DFT results

| formula | space group | system | method | remark | result |
|---|---|---|---|---|---|
| Sc2InGa2 | P4/mbm | - | r2SCAN | - | wavelength of the reflectance dip 580 nm; R at the reflectance dip 48 % |
| orthorhombic Ni₁₃Cu₃ | Amm2, orthorhombic | - | r2SCAN | - | mean Bader effective charge Q_B of Ni -0.01 e; mean Bader effective charge Q_B of Cu 0.03 e |
| monoclinic CsH₂BrF₈ | C2/m, monoclinic | - | r2SCAN | - | effective mass of electrons 17.00 m_e |
| orthorhombic Gd₃NbO₇(010) with a C49 ZrSi₂(010) overlayer | - | - | r2SCAN+rVV10 | this method failed a lab check: work of separation | interface separation energy 1.50 J m⁻² |
| orthorhombic aluminium sulfide | Cmc2₁, orthorhombic | - | HSE06 | - | optical permittivity ε_opt 4.98; refr. index 2.23; birefringence magnitude 0.244; normal-incidence reflectance below the band gap 0.145; high-frequency polarizability α_∞ 13.3 Å³ per formula unit |
| tetragonal Ni₄RhPt₄ | I4/mmm, tetragonal | - | r2SCAN | - | Bader volume averaged over Ni sites 10.2 Å³; Bader volume averaged over Rh sites 13.9 Å³; Bader volume averaged over Pt sites 16.2 Å³ |
| a-O₆₀La₂₀Al₂₀ | - | Tiᵢ defect, mean over sites | HSE06 | this method failed its lab check; a learned potential made the glass | transition level ε(4+/3+) measured from the VBM 2.64 eV; transition level ε(4+/3+) measured down from the CBM 2.63 eV; transition level ε(3+/2+) measured from the VBM 3.81 eV; transition level ε(3+/2+) measured down from the CBM 1.46 eV; transition level ε(2+/1+) measured from the VBM 4.18 eV; transition level ε(2+/1+) measured down from the CBM 1.08 eV |
| zinc-blende tin carbide | - | - | PBEsol | - | extraordinary minus ordinary refractive index 0.000 |
| tetragonal HfNi₂ZnSb₂ | I-42d, tetragonal | - | r2SCAN | - | density of electronic states at ε_F 0.035 per eV per atom |
| Zr(0001) on SnO2(110) (rutile structure) | - | - | r2SCAN+rVV10 | this method failed its lab check | work of interfacial separation per unit area 3.34 J m⁻²; effective work of adhesion min(W_sep, 2γ_metal) 3.34 J m⁻²; Young contact angle θ_Y 44 ° |
| Ti5Au6Al | Immm | - | r2SCAN | - | Drude plasma energy ħΩ_p 2.91 eV; r.m.s. Fermi speed 3.16 ×10⁵ m/s; ρ_0λ product 20.8 ×10⁻¹⁶ Ω m²; minimum plasma energy ħω_p 2.43 eV; plasma frequency along the direction where it is highest 3.30 eV; ρλ product along the best axis 17.2 ×10⁻¹⁶ Ω m² |
| monoclinic Mg₂Si₂AsP₃ | C2, monoclinic | Al_Si defect, in the growth that favours it most | r2SCAN with HSE06 band edges | - | energy of defect formation with the Fermi level at the gap centre 0.73 eV |
| NbPt2Cu | Pmmn | - | r2SCAN | - | principal EFG component V_zz at the Nb site 2.04 ×10²¹ V/m²; η_Q(Nb) 0.40; absolute value of eQV_zz/h at the niobium nucleus 15.8 MHz; position of the highest-frequency peak in the niobium NQR spectrum 2.60 MHz; principal EFG component V_zz at the Cu site 2.18 ×10²¹ V/m²; η_Q(Cu) 0.51 |
| cubic CdAg₃ | Pm-3m, cubic | - | PBEsol | - | bulk modulus B_0 107 GPa |
| orthorhombic Sc₆Ga₂Sn | Immm, orthorhombic | - | r2SCAN | - | per-atom electron population of the occupied Sc(3d) states 1.8; occupied Sc 3d band centre relative to E_F -1.23 eV; per-atom electron population of the occupied Ga(4s) states 1.2; occupied Ga 4s band centre relative to E_F -6.55 eV; per-atom electron population of the occupied Ga(4p) states 2.8; occupied Ga 4p band centre relative to E_F -2.09 eV |
| monoclinic Ba₂Ag₂NpS₅ | C2/m, monoclinic | - | r2SCAN+rVV10 | - | effective mass of electrons 4.70 m_e |
| a-In₁₅Ge₂₁Te₆₄ (at.%) | - | - | r2SCAN+rVV10 | a learned potential made the glass | average BEC of Ge 2.20 e; average BEC of In 3.13 e; average BEC of Te -1.43 e |
| Ca2MgBi2 | Cmc21 | - | HSE06 + spin-orbit coupling | - | equilibrium electron-hole pair density of the undoped crystal at 300 K 6.7e+16 per cm³; equilibrium electron-hole pair density of the undoped crystal at 600 K 1.5e+18 per cm³; equilibrium electron-hole pair density of the undoped crystal at 900 K 6.1e+18 per cm³ |
| monoclinic Sr₆Au₂O | P2₁/c, monoclinic | - | r2SCAN | - | Drude plasma energy ħΩ_p 1.96 eV; r.m.s. Fermi speed 2.79 ×10⁵ m/s; ρ_0λ product 38.8 ×10⁻¹⁶ Ω m²; minimum plasma energy ħω_p 1.74 eV; plasma frequency along the direction where it is highest 2.08 eV; ρλ product along the best axis 34.6 ×10⁻¹⁶ Ω m² |
| hexagonal Ca₃SbBO₃ | P6₃/mmc, hexagonal | Te_Sb defect | HSE06 | - | transition level ε(1+/0) measured from the VBM 2.77 eV; transition level ε(1+/0) measured down from the CBM 0.12 eV |
| monoclinic BVO | C2, monoclinic | - | r2SCAN | - | electron density-of-states effective mass 1.4 m_e; electron effective density of states (Nc) at 300 K 4.3e+19 per cm³; energy separation between the two lowest conduction bands 0.43 eV; effective mass of a hole (m*_h) 2.5 m_e; valence-band density-of-states effective mass 6.3 m_e; effective density of states at the valence band edge at 300 K 3.9e+20 per cm³ |
| tetragonal WSi | P4/nmm, tetragonal | -1% uniaxial strain along [100] | LDA | - | lowest zone-centre optic mode frequency (negative when imaginary) 171.7 cm-1 |
| rhombohedral Sr₆Cr₉O₂S₂₂ | R-3, rhombohedral | - | r2SCAN | - | Sr 4d partial density of states at the Fermi level per eV per Sr atom 0.088; Cr 3d partial density of states at the Fermi level per eV per Cr atom 0.95; O 2p partial density of states at the Fermi level per eV per O atom 0.40; S 3p partial density of states at the Fermi level per eV per S atom 0.48 |
| tavorite iron fluorosulfate (001) | C2/c, monoclinic | a half-occupied layer of Fe termination above O | r2SCAN+U | - | m_loc of the uppermost Fe sites 3.87 Bohr magnetons |
| Sc2Te | P4/nmm | - | TM | - | volume 24.9 Å³/atom |
| double perovskite La₂NiTiO₆ | - | at 600 K | r2SCAN+U | - | cubic anharmonic force as a percentage of the harmonic force at classical thermal displacements 20; 4ph percentage of the scattering rate of heat-carrying modes 10; 100 × κ_C/(κ_P + κ_C) 27 |
| hexagonal SmRh₃ | P6₃/mmc, hexagonal | - | r2SCAN | - | mean Bader effective charge Q_B of Sm 1.57 e; mean Bader effective charge Q_B of Rh -0.52 e |
| CaSnSiO5 | C2/c | - | r2SCAN | - | principal EFG component V_zz at the Si site -0.95 ×10²¹ V/m²; η_Q(Si) 0.57 |
| Au2Ga | P21/m | - | r2SCAN | metallic, and in good metals electrons carry most of the heat | Pugh's ductility index (B/G) 4.83; longitudinal sound velocity 3.13 km s⁻¹; v_t 1.26 km s⁻¹; Debye-averaged speed of sound 1.43 km s⁻¹; T_D 161 K; κ_min 0.45 W/m·K |
| tetragonal Fe₂GaAl | P4/mmm, tetragonal | - | r2SCAN | - | total magnetic moment per atom 0.00 μB per atom |
| tetragonal UGeO₄ | I4₁/a, tetragonal | - | r2SCAN+U | - | bulk modulus B_0 189 GPa |
| Cu3As | I-43d | - | r2SCAN | - | principal EFG component V_zz at the Cu site 1.76 ×10²¹ V/m²; η_Q(Cu) 0.64; absolute value of eQV_zz/h at the copper nucleus 9.36 MHz; position of the highest-frequency peak in the copper NQR spectrum 4.99 MHz; principal EFG component V_zz at the As site 5.25 ×10²¹ V/m²; η_Q(As) 0.00 |